When KSrBr3 in R-3 is calculated with r²SCAN+rVV10, the me* is 0.39 mₑ. We ran r2SCAN on Hf2CdC in P63/mmc and found that its calculated Eg is 0.00 eV. When BaPd3Si2 in P6/mmm is calculated with r2SCAN, the spectral reflectance R(λ) at 450 nm is 35 %, the spectral reflectance R(λ) at 550 nm is 48 %, the spectral reflectance R(λ) at 633 nm is 51 % and the spectral reflectance R(λ) at 650 nm is 51 %. We ran TPSS on ditantalum pentoxide (Ta2O5) in Cmmm (relaxed from Cmmm) and found that its calculated Eg is 2.20 eV. As measured, Ta2O5 (phase not stated) has a band gap of 4.0 eV (n-type). We ran r2SCAN on BaPuO4 in Pbcm and found that its energy above the hull (EAH) is 0.0 meV/atom, its cohesive energy of the solid is 5.80 eV atom⁻¹, its theoretical density is 7.78 g/cm³ and its formation enthalpy with spin-orbit coupling is -3.100 eV atom⁻¹. When MgMoN2 in P63/mmc is calculated with r²SCAN+rVV10, the κ_lat along the a axis at 300 K from the phonon Boltzmann equation in r2SCAN is 70.90 W m-1 K-1, the phonon thermal conductivity along b at 300 K from r²SCAN Boltzmann transport calculations is 70.90 W m-1 K-1, the κL,c(300 K) from DFT (r2SCAN) + phonon BTE is 32.18 W m-1 K-1, the Λ at κ_cum/κL = 0.5 (r2SCAN phonon BTE, 300 K) is 89.6 nm, the average LTC at 300 K excluding isotope scattering, from r2SCAN Boltzmann transport calculations is 71.57 W m-1 K-1 and the 4-phonon to total scattering rate ratio for heat-carrying modes (phonon BTE, r2SCAN, 300 K) is 1.6 %. When fluorine substituting for oxygen (FO) in silver(I) permanganate (AgMnO4) in P21/c (Wyckoff 4e, x = 0.23, y = 0.56, z = 0.48, equilibrated with the competing phases the compound would decompose into) is calculated with r²SCAN with HSE06 band edges, the formation energy at the VBM for charge state 0 is 0.63 eV and the formation energy at the VBM for charge state -1 is 1.75 eV. When a V5Ge(110) slab in Cmmm (outermost layer Ge, subsurface V) is calculated with r2SCAN, the work function Φ is 4.79 eV. We ran r2SCAN on Sc2Rh3Ga2 in C2/m and found that its mean atoms-in-molecules (AIM) charge on Sc is 1.60 e, its mean atoms-in-molecules (AIM) charge on Rh is -1.16 e and its mean atoms-in-molecules (AIM) charge on Ga is 0.14 e. When K3Cu2FeF9 in P-3m1 is calculated with r²SCAN+U, the volume per atom is 13.3 Å3/atom. When lithium substituting for magnesium (LiMg) in magnesium monoxide (MgO) is calculated with PBE0, the (+1/0) thermodynamic transition level above the valence band edge is 0.39 eV and the (0/-1) thermodynamic transition level above the valence band edge is 0.74 eV. Experiment gives MgO (Fm-3m) a defect level above the valence band of 0.6 eV (for Li, acceptor on Mg site, hole release energy). We ran r2SCAN on La4NiAg in P21/m and found that its elastic stiffness C44 is 14.4 GPa, its elastic stiffness C55 is 14.6 GPa, its elastic stiffness C66 is 13.9 GPa, its elastic stiffness C15 is -9.5 GPa, its elastic stiffness C25 is -2.1 GPa and its elastic stiffness C35 is -1.0 GPa.